| Crystal | Space group | Case | Functional | Result |
|---|---|---|---|---|
| PtCo<sub>2</sub>FeN | P4/mmm, #123 | neutral antisite Fe on the Pt sublattice (FePt), 30-atom cell | PBEsol | electronic DOS in a window of about ±0.4 eV centered on the Fermi energy 0.918 states/eV per atom; spin polarisation of the electronic states near the Fermi level -50.53 %; cell spin magnetic moment 37.62 μ_B; maximum local spin moment 2.992 μ_B |
| CuAg<sub>7</sub> | Fm-3m, #225 | neutral interstitial N (N<sub>i</sub>), 32-atom cell | r2SCAN | electronic DOS in a window of about ±0.4 eV centered on the Fermi energy 0.303 states/eV per atom |
| CrTa<sub>11</sub> | Cmmm, #65 | - | r2SCAN | electronic DOS in a window of about ±0.4 eV centered on the Fermi energy 1.196 states/eV per atom |
| CuPd<sub>2</sub>CaSrGe<sub>3</sub> | P1, #1 | - | BEEF-vdW | electronic DOS in a window of about ±0.4 eV centered on the Fermi energy 0.541 states/eV per atom |
| Sn<sub>4</sub>Y<sub>6</sub>CdMg | P4/mmm, #123 | - | HSE06 | electronic DOS in a window of about ±0.4 eV centered on the Fermi energy 0.586 states/eV per atom |
| AuAgTa<sub>10</sub> | C2/m, #12 | - | r2SCAN | electronic DOS in a window of about ±0.4 eV centered on the Fermi energy 0.912 states/eV per atom |
| Ni<sub>3</sub>PtRu<sub>3</sub>Ge<sub>4</sub> | P3m1, #156 | - | HSE06 | electronic DOS in a window of about ±0.4 eV centered on the Fermi energy 0.498 states/eV per atom |
| VO3 | R-3m | - | HSE06 | electronic DOS in a window of about ±0.4 eV centered on the Fermi energy 0.261 states/eV per atom; spin polarisation of the electronic states near the Fermi level -100 %; maximum local spin moment 0.494 μ_B |
| Ni3AlZn2Ga | C2/m | - | vdW-DF3-opt1 | electronic DOS in a window of about ±0.4 eV centered on the Fermi energy 0.472 states/eV per atom |
| CoNi4Cu3 | P2/m | neutral Ni-on-Co antisite, 32-atom cell | r2SCAN | electronic DOS in a window of about ±0.4 eV centered on the Fermi energy 0.989 states/eV per atom; spin polarisation of the electronic states near the Fermi level -58.19 %; cell spin magnetic moment 14.34 μ_B; maximum local spin moment 2.057 μ_B |
| CuEuOSe | P4/nmm, #129 | Zr on the Eu site (ZrEu), 1 in 8 | PBEsol | electronic DOS in a window of about ±0.4 eV centered on the Fermi energy 1.497 states/eV per atom; spin polarisation of the electronic states near the Fermi level 88.47 %; cell spin magnetic moment 43.53 μ_B; maximum local spin moment 6.160 μ_B |
| W2P3 | C2/m | S substituting for P (site 1 of 3), 1 in 18 | SOGGA11 | electronic DOS in a window of about ±0.4 eV centered on the Fermi energy 0.357 states/eV per atom |
| Pb<sub>2</sub>AgMgLa<sub>4</sub> | P4/mmm, #123 | 3 + 3 superlattice | OFR2 | electronic DOS in a window of about ±0.4 eV centered on the Fermi energy 0.885 states/eV per atom |
| AgNi3AuSn | R3m | - | PBEsol | electronic DOS in a window of about ±0.4 eV centered on the Fermi energy 1.116 states/eV per atom; highest zone-center phonon frequency of the computed cell 319.8 cm⁻¹ |
| SnLa<sub>2</sub>Ge<sub>2</sub> | P4/mbm, #127 | - | r²SCAN+D3(BJ) | electronic DOS in a window of about ±0.4 eV centered on the Fermi energy 0.428 states/eV per atom |
| VSiSb | P4/nmm, #129 | neutral interstitial N (N<sub>i</sub>), 24-atom cell | PBEsol | electronic DOS in a window of about ±0.4 eV centered on the Fermi energy 0.417 states/eV per atom |